According to r2SCAN+rVV10, TiSiSe [P4/nmm] has a unit cell volume of 97.44 Å³ and a number of formula units Z of 2.
According to DFT-r2SCAN, cementite (Fe₃C) [Pnma] has a unit cell volume of 153.9 Å³ and a number of atoms in the cell of 16.
According to PET-OMat-S (machine-learned potential), AlSb [F-43m] has a unit cell volume (8 atoms) of 241.8 Å³.
At the PET-OMAD-S (machine-learned potential) level, TiWO5 [I4mm] shows a unit cell volume (14 atoms) of 243.2 Å³ and a volume per atom of 17.38 Å³.
At the PET-OMAD-S+D3(BJ) (machine-learned potential) level, TeBr₂ [P4₂/mnm] shows a unit cell volume (6 atoms) of 222.5 Å³.
At the EAM (force field) level, TiAl₃ [Fm3̄m] shows a unit cell volume of 293.0 Å³ and a number of formula units Z of 4.
According to r2SCAN+rVV10, Nb₄ZrSTe₉ [Cm] has a unit cell volume (Z = 2) of 821.6 Å³.
At the GFN1-xTB (tight binding) level, Ga₃P₂As [I4̄m2] shows a unit cell volume of 275.5 Å³ and a number of atoms in the cell of 12.
At the DFT-r2SCAN level, Hf₄GaSb [P4/mcc] shows a unit cell volume (Z = 2) of 248.9 Å³ and a volume per atom of 20.74 Å³.
According to DFT-r2SCAN, Sc₅Hf₃O₈ [R3̄m] has a unit cell volume (hexagonal axes, 48 atoms) of 544.9 Å³ and a volume per atom of 11.35 Å³.
According to r2SCAN+rVV10, Mn2PO3N [Cm] has a unit cell volume of 182.8 Å³ and a number of formula units Z of 2.
At the PET-OMAD-S (machine-learned potential) level, Mo7RuN8 [P-3m1] shows a unit cell volume of 156.6 Å³ and a number of formula units Z of 1.
At the r2SCAN+D3(BJ) level, TaSSe [R3m] shows a unit cell volume (hexagonal axes, Z = 3) of 187.0 Å³ and a volume per atom of 20.77 Å³.
According to DFT-PBEsol, Li₂ZnSnS₄ [P4̄2c] has a unit cell volume (16 atoms) of 333.7 Å³ and a volume per atom of 20.85 Å³.
At the DFT-PBE level, AuTe₂Cl [Cmcm] shows a unit cell volume (Z = 4) of 452.9 Å³.
According to r2SCANh, Ba₃ZnO₄ [R3̄c] has a unit cell volume (hexagonal axes) of 890.4 Å³ and a number of formula units Z of 6.
According to DFT-r2SCAN, Li₂LaAgI₆ [P3̄m1] has a unit cell volume (Z = 1) of 530.3 Å³ and a volume per atom of 53.03 Å³.
At the PET-OMat-S (machine-learned potential) level, Si3C2 [Imm2] shows a unit cell volume (Z = 4) of 239.1 Å³.
At the DFT (LDA) level, Al₂TeSSe [Cc] shows a unit cell volume of 539.3 Å³ and a number of formula units Z of 4.
According to DFT-PBEsol, Ag₂ZnVTe₄ [I4̄] has a unit cell volume of 463.5 Å³ and a number of atoms in the cell of 16.
According to DFT-r2SCAN, Ti₄Ni₇In₄ [P4̄3m] has a unit cell volume of 219.9 Å³ and a number of formula units Z of 1.
According to r2SCAN+rVV10, Ru₄ZnAl₂Sn [P4/mmm] has a unit cell volume of 111.8 Å³, a number of atoms in the cell of 8 and a volume per atom of 13.98 Å³.
At the DFT-r2SCAN level, Zr2ZnGa [P4/mmm] shows a unit cell volume of 73.92 Å³, a number of formula units Z of 1 and a volume per atom of 18.48 Å³.
According to DFT-r2SCAN, TiTa₂WReB₄C₃ [P3m1] has a unit cell volume (Z = 1) of 116.2 Å³ and a volume per atom of 9.680 Å³.
At the DFT-r2SCAN level, NiAs-type TiAs shows a unit cell volume (4 atoms) of 70.62 Å³.
According to DFT-r2SCAN, Cs2Na3(CN2)2(N3) [P1] has a unit cell volume of 250.7 Å³, a number of formula units Z of 1 and a volume per atom of 17.91 Å³.
At the LDA+U level, MgNbVO₂F₈ [Cm] shows a unit cell volume (Z = 2) of 356.6 Å³.
At the DFT-r2SCAN level, Mn2IrPtAlSi [P21/m] shows a unit cell volume (12 atoms) of 176.6 Å³.
According to DFT-r2SCAN, Ti₆C₃P [P2₁/m] has a unit cell volume (20 atoms) of 248.8 Å³.
According to DFT (LDA), AgRhPdZn [F4̄3m] has a unit cell volume of 225.0 Å³ and a number of formula units Z of 4.
According to DFT-HSE06, AsP3 [R3] has a unit cell volume (hexagonal axes, 12 atoms) of 242.5 Å³.
At the DFT-r2SCAN level, LaYMo₂N₆ [Amm2] shows a unit cell volume of 287.7 Å³ and a number of atoms in the cell of 20.